When CaNi4O8 [R-3m] is calculated with PBEsol (remark: other calculations of this phase find no net moment), the magnetic moment is 1.82 μB/formula unit.
When Li15MgCd4 [P4/mmm] is calculated with r2SCAN, the magnetic moment is 1.05 μB/formula unit.
We ran r2SCAN on HfTaSnB3 [Cmcm] and found that its magnetic moment is 0.00 μB/formula unit.
When LaZrO2 [P-4m2] is calculated with r2SCAN (remark: the magnetic order is undecided), the magnetic moment is 0.3 μB/formula unit.
We ran PBE on TlF [Pbcm] and found that its magnetic moment is 0.00 μB/formula unit.
We ran r2SCAN on HoTlIn [Cmmm] (remark: 4f moments left out) and found that its magnetic moment is 0.00 μB/formula unit.
When Fe13In2Ga [Amm2] is calculated with BEEF-vdW (remark: another spin order may be lower), the magnetic moment is 31.55 μB/formula unit.
When Ba6SrCuSn8O24 [Cmcm] is calculated with r2SCANh (remark: the magnetic order is undecided), the magnetic moment is 1.00 μB/formula unit.
When LaFeCoAsN [Cmc2_1] is calculated with PBEsol (remark: another spin order may be lower), the magnetic moment is 0.73 μB/formula unit.
When Fe6BSi2 [P-62m] is calculated with MGGAC, the magnetic moment is 13.50 μB/formula unit.
We ran r2SCAN on Sc2Hf2O7 [Cc] and found that its magnetic moment is 0.00 μB/formula unit.
When ThPaC2 [R-3m] is calculated with r2SCAN+rVV10, the magnetic moment is 0.00 μB/formula unit.
We ran r2SCAN on BaCe2MnS5 [I4/mcm] and found that its magnetic moment is 2.00 μB/formula unit.
When Sc18Sn4N17 [P4/mmm] is calculated with r2SCAN+rVV10, the magnetic moment is 0.00 μB/formula unit.
When La2ZnIn3 [Cm] is calculated with r2SCAN, the magnetic moment is 1.05 μB/formula unit.
We ran r2SCAN on Mn2Fe3Al3 [Cm] and found that its magnetic moment is 0.00 μB/formula unit.